First-principles data

FrLuSe2 (P63/mmc, no. 194) | r2SCAN | a: 4.175 Å | c-axis length: 16.97 Å | mass per unit volume: 7.207 g/cc | nearest-neighbor distance averaged over all atoms: 3.045 Å
Rb2Sr2NpO6 (C2/m) | HSE06 | calculated Eg: 4.34 eV
ZrAgZn17 (R3m, no. 160) | r2SCAN | dNN(Zn–Zn): 2.49 Å | closest Ag–Zn contact distance: 2.72 Å | closest Zr–Zn contact distance: 3.01 Å
CaY2S4 (Pnma), interstitial S, in the growth that favours it most | r²SCAN with HSE06 band edges (remark: further charges may be stable) | formation energy for EF in the middle of the band gap: 0.90 eV
NiCoP2O7 (C2, no. 5) | r²SCAN+U | elastic stiffness constant C46: -3.8 GPa
CoPd4Au (Pmmm, no. 47) | r2SCAN | magnetic moment at the Co site: 2.35 Bohr magnetons
Ta2Cr3Cu (R-3m, no. 166) | PET-OMat-S (machine-learned potential) | VRH shear modulus G: 83.31 GPa | isotropic Young's modulus in the Voigt–Reuss–Hill (VRH) scheme: 221.3 GPa | elastic stiffness c11: 333.9 GPa | elastic stiffness c12: 190.7 GPa | elastic stiffness c13: 131.5 GPa | elastic stiffness c33: 362.6 GPa
Ni2MnGa (I4/mmm, no. 139) | PBEsol | magnetic moment per atom: 1.00 μB per atom [experiment: Ni2MnGa (Fm-3m): saturation moment per atom = 1.05 μB]